First-principles data

PET-OMat-S (machine-learned potential) predicts that CuAl2-type Zr₂Rh has a volume of the unit cell of 241.4 Å³, a number of formula units Z of 4 and a volume per atom of 20.12 Å³.

MACE-MPA-0 (machine-learned potential) predicts that GdAg₃Si₂ (space group P6/mmm) has a volume of the unit cell (6 atoms) of 116.2 Å³.

SevenNet-l3i5 (machine-learned potential) predicts that MnVO₄ (space group Cmmm) has a volume of the unit cell of 120.5 Å³ and a number of atoms in the cell of 12.

r²SCAN+SOC predicts that half-Heusler YPdSb has a volume of the unit cell of 284.5 Å³ and a number of atoms in the cell of 12.

r²SCAN+rVV10 gives TiOF (space group P21/c) a volume of the unit cell (Z = 4) of 136.4 Å³.

r²SCAN+rVV10 gives TiMn₃RuP₄ (space group P2₁/m) a volume of the unit cell of 253.1 Å³, a number of atoms in the cell of 18 and a volume per atom of 14.06 Å³.

PET-OMat-S (machine-learned potential) predicts that MnPt₃Ni₂ (space group P2/m) has a volume of the unit cell of 160.1 Å³ and a number of atoms in the cell of 12.

DFT (PBEsol) gives InGa3AlN5 (space group R3m) a volume of the unit cell (hexagonal axes, 30 atoms) of 359.3 Å³ and a volume per atom of 11.98 Å³.

HSE06 hybrid DFT predicts that HgSbSe₂I (space group C2/m) has a volume of the unit cell of 633.4 Å³ and a number of atoms in the cell of 20.

DFT (PBEsol) gives Au (gold) a volume of the unit cell (4 atoms) of 69.08 Å³.

BEEF-vdW gives BiRuO₃ (space group Pm3̄m) a volume of the unit cell (5 atoms) of 64.30 Å³.

r2SCAN meta-GGA gives Ge₃SnSe₂Te₂ (space group P4mm) a volume of the unit cell of 212.3 Å³, a number of formula units Z of 1 and a volume per atom of 26.54 Å³.

MACE-MPA-0 (machine-learned potential) predicts that LaLuP₂ (space group Imma) has a volume of the unit cell (Z = 8) of 776.9 Å³.

DFT (PBEsol) gives weberite-type calcium pyroantimonate a volume of the unit cell of 561.7 Å³ and a number of formula units Z of 4.

DFT (PBE) gives SnSiO4 (space group I41md) a volume of the unit cell (24 atoms) of 248.5 Å³ and a volume per atom of 10.35 Å³.

DFT (PBEsol) gives MgAg₂SnS₄ (space group P4̄2m) a volume of the unit cell of 184.9 Å³ and a number of formula units Z of 1.

DFT (PBEsol) predicts that InAlN₂ (space group P3m1) has a volume of the unit cell (4 atoms) of 51.61 Å³ and a volume per atom of 12.90 Å³.

DFT (PBE) predicts that HfSnSe₄ (space group Cmmm) has a volume of the unit cell of 330.2 Å³ and a number of formula units Z of 2.

PET-OMAD-S (machine-learned potential) gives infinite-layer CaCuO₂ a volume of the unit cell (Z = 1) of 45.91 Å³.

vdW-DF gives Cu₇Si (space group Fm3̄m) a volume of the unit cell of 405.4 Å³, a number of atoms in the cell of 32 and a volume per atom of 12.67 Å³.

DFT (PBEsol) predicts that MoWO5 (space group C2/c) has a volume of the unit cell of 335.8 Å³ and a number of atoms in the cell of 28.

DFT (PBEsol) predicts that NbV₂B₆ (space group R3̄m) has a volume of the unit cell (hexagonal axes) of 222.4 Å³ and a number of atoms in the cell of 27.

PET-MAD-S 1.6+D3(BJ) (machine-learned potential) predicts that In₃P₂As (space group Cm) has a volume of the unit cell (24 atoms) of 629.3 Å³ and a volume per atom of 26.22 Å³.

r2SCAN meta-GGA predicts that Ba₃Ta₄O₁₂ (space group Im3̄m) has a volume of the unit cell of 529.3 Å³ and a number of formula units Z of 2.